formula	symmetry	system	functional	remark	result
GaSc₃InN₅	Imm2, no. 44	-	DFT (r2SCAN)	-	lowest optical-branch frequency at the BZ center (negative for an imaginary mode) -75.98 cm^-1
Y4SnTe3	I4/mmm	-	r2SCAN+rVV10	-	average Bader charge of Y 1.66 e; average Bader charge of Sn -2.02 e; average Bader charge of Te -1.54 e
BaCd₂O₃	Imm2, no. 44	carriers: electrons	hybrid DFT (HSE06)	or more	smallest HSE06 direct gap between the first and second conduction bands near the band edge 3 eV
Th₆As₂P₃S	C2/m, no. 12	-	r2SCAN+rVV10	-	thorium 6d occupation number per atom 2.7; thorium 5f occupation number per atom 0.6; mean energy of the filled thorium 5f states measured from the Fermi level -1.98 eV; arsenic 4s occupation number per atom 1.4; mean energy of the filled arsenic 4s states measured from the Fermi level -10.99 eV; arsenic 4p occupation number per atom 3.6
MgZnV₂O₆	Cm, no. 8	-	r2SCAN+U shifted to the HSE06 gap	-	n(0) 1.89; high-frequency dielectric constant 3.58; n(589 nm) 1.94; long-wavelength Δn 0.147; birefringence at 589 nm 0.154; Abbe value 25
AuI (aurous iodide)	P4₂/ncm, no. 138	-	hybrid DFT (HSE06)	-	computed 1L band gap 2.64 eV
Hf₃Sn₂S₈	C2/m, no. 12	-	DFT (r2SCAN)	-	electron effective mass me* along the b direction 0.35 m₀; effective mass mn* for electrons 5° away from the a axis 0.51 m₀; electron effective mass at 5° from the normal to the ab plane 2.6 m₀
AsO2	Pnma	-	r2SCAN+rVV10	-	r2SCAN Boltzmann-transport lattice thermal conductivity κl along the best-conducting direction at 300 K 4.12 W m⁻¹ K⁻¹